Computed values

La2HfN2S2 (I4/mmm), holes | r2SCAN+SOC (remark: The undoped crystal's own electrons and holes change the coefficient by 10 μV/K or more up to 10¹⁸ per cm³ at 900 K, and the second set's often at heavier doping and lower temperature too. Those values hang on the gap, and on giving electrons and holes the same relaxation time. r2SCAN usually makes a gap too narrow. HSE06 gives these bands a gap of 1.62 eV) | Seebeck coefficient at 600 K and a carrier concentration of 1e+18 cm⁻³ 529 μV/K | Seebeck coefficient at 600 K and a carrier concentration of 1e+19 cm⁻³ 333 μV/K | Seebeck coefficient at 600 K and a carrier concentration of 1e+20 cm⁻³ 150 μV/K | Seebeck coefficient at 600 K and a carrier concentration of 1e+21 cm⁻³ 55 μV/K
PrAlH$_{6}$ (#166), hole carriers | r2SCAN+SOC | Seebeck coefficient at 600 K and a carrier concentration of 1e+18 cm⁻³ 690 μV/K | Seebeck coefficient at 600 K and a carrier concentration of 1e+19 cm⁻³ 492 μV/K | Seebeck coefficient at 600 K and a carrier concentration of 1e+20 cm⁻³ 298 μV/K | Seebeck coefficient at 600 K and a carrier concentration of 1e+21 cm⁻³ 139 μV/K
BeGeAsP (I212121), electrons | HSE06+SOC | Seebeck coefficient at 600 K and a carrier concentration of 1e+18 cm⁻³ -549 μV/K | Seebeck coefficient at 600 K and a carrier concentration of 1e+19 cm⁻³ -354 μV/K | Seebeck coefficient at 600 K and a carrier concentration of 1e+20 cm⁻³ -180 μV/K | Seebeck coefficient at 600 K and a carrier concentration of 1e+21 cm⁻³ -73 μV/K
PtP2O6F2 (P-3), electrons | HSE06+SOC (remark: The electrons are so heavy that they may hop rather than move in bands, which the calculation assumes) | Seebeck coefficient at 600 K and a carrier concentration of 1e+18 cm⁻³ -875 μV/K | Seebeck coefficient at 600 K and a carrier concentration of 1e+19 cm⁻³ -677 μV/K | Seebeck coefficient at 600 K and a carrier concentration of 1e+20 cm⁻³ -478 μV/K | Seebeck coefficient at 600 K and a carrier concentration of 1e+21 cm⁻³ -279 μV/K